Computed values

With r²SCAN with HSE06 band edges, we obtain for interstitial O in HfZr3O8 (P1) (in the growth that favours it most) an E_form at the VBM (q = +2) of 1.03 eV, an E_form at the VBM (q = +1) of 1.82 eV, an E_form at the VBM (q = 0) of 2.64 eV, an E_form at the VBM (q = -1) of 5.21 eV and an E_form at the VBM (q = -2) of 7.01 eV.
Calculations on an O-site vacancy in yttrium carbonate (I2_13) (12b lattice site, (x, y, z) = (0.48, 0, 0.25), growth limit where this defect forms most easily) with r²SCAN with HSE06 band edges yield an E_form at the VBM (q = +2) of -3.87 eV, an E_form at the VBM (q = +1) of -0.99 eV, an E_form at the VBM (q = 0) of 2.29 eV, an E_form at the VBM (q = -1) of 8.69 eV and an E_form at the VBM (q = -2) of 15.68 eV.